First-principles data

r2SCAN+rVV10 run on LuSBr (space group Pmmn), at 300 K finished: phononic part of the thermal conductivity = 4.5 W/m·K, k_L (no isotope scattering) = 4.6 W/m·K, phonon thermal conductivity for a grain size of 100 nm = 3.1 W/m·K, phononic thermal diffusivity = 3.2 mm²/s, volumetric heat capacity at constant volume = 1.42 MJ/(m³ K), specific-heat-weighted anharmonic phonon linewidth in percent of frequency = 1.3
r²SCAN run on ThNaKF6 (space group P-3), at 300 K finished: phononic part of the thermal conductivity = 1.2 W/m·K, k_L (no isotope scattering) = 1.2 W/m·K, phonon thermal conductivity for a grain size of 100 nm = 1.1 W/m·K, phononic thermal diffusivity = 0.47 mm²/s, volumetric heat capacity at constant volume = 2.48 MJ/(m³ K), specific-heat-weighted anharmonic phonon linewidth in percent of frequency = 5.0
r²SCAN run on ordered Sr0.5Ca0.5TiN2 (space group P4mm), at 300 K finished: κ_lat (a axis) = 5.5 W/m·K, LTC along the b-axis = 5.5 W/m·K, κ_L along c = 3.4 W/m·K
r2SCAN+rVV10 run on MnSrGe (space group P4/nmm), at 300 K finished: κ_lat (a axis) = 7.6 W/m·K, LTC along the b-axis = 7.6 W/m·K, κ_L along c = 4.2 W/m·K
r²SCAN run on Cu3TaTeS3 (space group R3m), at 600 K finished: phononic part of the thermal conductivity = 2.0 W/m·K, k_L (no isotope scattering) = 2.0 W/m·K, phonon thermal conductivity for a grain size of 100 nm = 1.4 W/m·K, phononic thermal diffusivity = 1.1 mm²/s, volumetric heat capacity at constant volume = 1.84 MJ/(m³ K), specific-heat-weighted anharmonic phonon linewidth in percent of frequency = 5.8
r2SCAN+rVV10 run on NbOI3 (space group C2), at 600 K finished: phononic part of the thermal conductivity = 1.5 W/m·K, k_L (no isotope scattering) = 1.5 W/m·K, phonon thermal conductivity for a grain size of 100 nm = 1.4 W/m·K, phononic thermal diffusivity = 1.1 mm²/s, volumetric heat capacity at constant volume = 1.29 MJ/(m³ K), specific-heat-weighted anharmonic phonon linewidth in percent of frequency = 4.3
r²SCAN run on AlN (space group P42/mnm), at 300 K finished: κ_lat (a axis) = 210 W/m·K, LTC along the b-axis = 210 W/m·K, κ_L along c = 310 W/m·K; vs measured: AlN (P63mc): thermal conductivity = 170 W/(m K) (packaging ceramic); AlN (phase not stated): thermal conductivity = 258 W/(m K) (ceramic, 293 K, sintered 24 h at 1800 C with Y2O3, grain boundary phase eliminated, laser flash)
r²SCAN run on YS2 (space group P21/c), at 600 K finished: phononic part of the thermal conductivity = 1.5 W/m·K, k_L (no isotope scattering) = 1.5 W/m·K, phonon thermal conductivity for a grain size of 100 nm = 1.4 W/m·K, phononic thermal diffusivity = 0.77 mm²/s, volumetric heat capacity at constant volume = 2.00 MJ/(m³ K), specific-heat-weighted anharmonic phonon linewidth in percent of frequency = 4.5